Calculated properties

| formula | space group | system | theory | lowest optical phonon frequency at Γ (imaginary shown as negative) [cm⁻¹] |
|---|---|---|---|---|
| B4AlSb3As2 | Imm2 | +2.25% strain applied along the [001] axis | r²SCAN | 61.39 |